With r2SCAN, we obtain for SrGaAlS4 (P4/nbm) (at 600 K) a frequency below which heat is carried in 100 nm grains (50%) of 83 cm-1 and a frequency below which heat is carried in 100 nm grains (90%) of 209 cm-1.

With r2SCAN, we obtain for monoclinic BeNa2GeO4 (P2_1/c) (at 600 K) a frequency below which heat is carried in 100 nm grains (50%) of 72 cm-1 and a frequency below which heat is carried in 100 nm grains (90%) of 268 cm-1.

With r²SCAN+rVV10, we obtain for orthorhombic HfPbS3 (Pnma) (at 600 K) a frequency below which heat is carried in 100 nm grains (50%) of 46 cm-1 and a frequency below which heat is carried in 100 nm grains (90%) of 128 cm-1.

Calculations on tetragonal GaCuI4 (I-4) (at 300 K) with r²SCAN+rVV10 yield a frequency below which heat is carried in 100 nm grains (50%) of 28 cm-1 and a frequency below which heat is carried in 100 nm grains (90%) of 57 cm-1.

With r²SCAN+U, we obtain for monoclinic VCoO4 (C2/m) (at 300 K) a frequency below which heat is carried in 100 nm grains (50%) of 146 cm-1 and a frequency below which heat is carried in 100 nm grains (90%) of 355 cm-1.

With r2SCAN, we obtain for monoclinic Ga2Mg2CaN4 (Cm) (at 600 K) a frequency below which heat is carried in 100 nm grains (50%) of 100 cm-1 and a frequency below which heat is carried in 100 nm grains (90%) of 310 cm-1.

Calculations on lutetium nickelate perovskite (P2_1/c) (at 300 K) with r²SCAN+U yield a frequency below which heat is carried in 100 nm grains (50%) of 74 cm-1 and a frequency below which heat is carried in 100 nm grains (90%) of 273 cm-1.

With r2SCAN, we obtain for beta-ruthenium tetraphosphide (P-1) (at 300 K) a frequency below which heat is carried in 100 nm grains (50%) of 126 cm-1 and a frequency below which heat is carried in 100 nm grains (90%) of 233 cm-1.

Calculations on AgGeO(AsO4) (C2/c) (at 600 K) with r2SCAN yield a frequency below which heat is carried in 100 nm grains (50%) of 90 cm-1 and a frequency below which heat is carried in 100 nm grains (90%) of 381 cm-1.

Calculations on rhombohedral InScMn2O6 (R3) (at 300 K) with r²SCAN+U yield a frequency below which heat is carried in 100 nm grains (50%) of 91 cm-1 and a frequency below which heat is carried in 100 nm grains (90%) of 212 cm-1.

With r2SCAN, we obtain for CeSF (P4/nmm) (at 300 K) a frequency below which heat is carried in 100 nm grains (50%) of 82 cm-1 and a frequency below which heat is carried in 100 nm grains (90%) of 217 cm-1.

With r²SCAN+rVV10, we obtain for monoclinic TeSe2 (C2) (at 300 K) a frequency below which heat is carried in 100 nm grains (50%) of 39 cm-1 and a frequency below which heat is carried in 100 nm grains (90%) of 90 cm-1.

With r²SCAN+U, we obtain for Ca5FeSi6O18 (P-1) (at 300 K) a frequency below which heat is carried in 100 nm grains (50%) of 75 cm-1 and a frequency below which heat is carried in 100 nm grains (90%) of 401 cm-1.

With r2SCAN, we obtain for ScFe2Si2 (Pbcm) (at 300 K) a frequency below which heat is carried in 100 nm grains (50%) of 136 cm-1 and a frequency below which heat is carried in 100 nm grains (90%) of 258 cm-1.

With r2SCAN, we obtain for AgMgCr4Se8 (F-43m) (at 300 K) a frequency below which heat is carried in 100 nm grains (50%) of 44 cm-1 and a frequency below which heat is carried in 100 nm grains (90%) of 120 cm-1.

With r2SCAN, we obtain for CaTi2O5 (Pbam) (at 300 K) a frequency below which heat is carried in 100 nm grains (50%) of 91 cm-1 and a frequency below which heat is carried in 100 nm grains (90%) of 340 cm-1.